| crystal | symmetry | theory | result |
|---|---|---|---|
| TiVSi | P4/nmm | HSEsol | unit cell volume 83.25 Å³; number of formula units Z 2 |
| Zn3Fe2Ge | P63/mmc | DFT-r2SCAN | unit-cell volume (12 atoms) 165.9 Å³ |
| ReW | P42/mmc | DFT-r2SCAN | unit-cell volume (Z = 4) 123.6 Å³; volume per atom 15.45 Å³ |
| K2CeP2O8 | I41/amd | revPBE | cell volume V (Z = 4) 883.0 Å³ |